Computed values

Task: estimate the DFT-PBEsol result for Na2YLaTe4 (P2/m) (remark: doubtful).
Answer: electron band mass 0.45 m_0

Task: estimate the DFT-PBEsol result for AgHfPO₅ (C2/c, No. 15) (remark: doubtful).
Answer: harmonic mean of the directional hole effective masses 3.635 m_0

Q: What does r²SCAN+rVV10 give for NbSeS (R3m)?
A: The E_hull is 9 meV per atom, the atomisation energy per atom is 5.30 eV per atom and the ρ is 5.38 g/cm3.

Q: What does r²SCAN+rVV10 give for Fm-3m Pt(111) on P6/mmm ScB2(0001)?
A: The work of separation is 5.64 J/m^2, the shortest nearest-neighbor distance across the interface is 2.52 Å and the Φ(film) − Φ(substrate) is 1.82 eV.

Q: What does r²SCAN with HSE06 band edges give for the Ta interstitial in wurtzite gallium mononitride (at the allowed chemical potentials that minimize its formation energy)?
A: The formation energy at the VBM for charge state +2 is 5.64 eV, the formation energy at the VBM for charge state +1 is 8.49 eV and the formation energy at the VBM for charge state 0 is 11.66 eV.

Task: estimate the DFT-HSE06 result for cesium beryllium arsenide (Cs₄BeAs₂) (R-3m, No. 166).
Answer: volume 43.7 Å^3/atom

Q: What does DFT-r2SCAN give for scandium zirconium tin boride (Sc₂ZrSnB) (P4/mmm, No. 123)?
A: The 3d-projected electron count per Sc site in the occupied bands is 1.8, the mean energy of the filled scandium 3d states measured from the Fermi level is -1.92 eV, the 4d-projected electron count per Zr site in the occupied bands is 3.0, the mean energy of the filled zirconium 4d states measured from the Fermi level is -2.13 eV, the 5s-projected electron count per Sn site in the occupied bands is 1.4 and the mean energy of the filled tin 5s states measured from the Fermi level is -7.76 eV.

Q: What does DFT-r2SCAN give for the Y-Hf-Ga compound YHf₈Ga₃ (P4/mmm, No. 123)?
A: The net magnetization is 0.00 μB/atom.

Q: What does r²SCAN+rVV10 give for a-Ge₂₁Si₁₈S₆₁ (remark: a learned potential made the glass; its conductivities tend to be high)?
A: The minimum thermal conductivity at 300 K (Cahill-Pohl model) is 0.40 W/mK, the high-T Cahill-Watson-Pohl minimum thermal conductivity is 0.42 W/mK, the longitudinal speed of sound is 3.09 km/s and the transverse sound velocity is 1.74 km/s.

Task: estimate the DFT-PBEsol result for magnesium tantalum niobium oxide (Mg₈Ta₃NbO₁₈) (P3, No. 143).
Answer: computed energy band gap 3.96 eV

Task: estimate the BEEF-vdW result for a neutral Pd monovacancy (next to 2 Cu, 6 In and 6 Pd) in Pd-Cu-In compound Pd₆CuIn₅ (C2/m, No. 12) (24-atom cell, μ_i = μ_i(pure element)) (remark: doubtful: it includes the strain energy of another functional's geometry).
Answer: ΔE_f 0.67 eV

Task: estimate the DFT-r2SCAN result for francium lanthanum fluoride (FrLaF₄) (Pnma, No. 62) (remark: without LO-TO splitting).
Answer: highest optical phonon frequency at Γ 403 1/cm